Computed values

Cs2AgCrBr6 (space group Fm-3m) by r²SCAN+U+rVV10 => total magnetic moment per atom 0.00 μB per atom